{"compound": "Sr3LaFe4O12", "space_group": "Im-3m, No. 229", "method": "r²SCAN+U", "mean Bader basin volume (Sr) [Å³]": 15.3, "mean Bader basin volume (La) [Å³]": 17.1, "mean Bader basin volume (Fe) [Å³]": 6.7, "mean Bader basin volume (O) [Å³]": 11.8}
{"compound": "Ce2PO2", "space_group": "P-3m1", "method": "r²SCAN", "mean Bader basin volume (Ce) [Å³]": 18.0, "mean Bader basin volume (P) [Å³]": 27.9, "mean Bader basin volume (O) [Å³]": 13.9}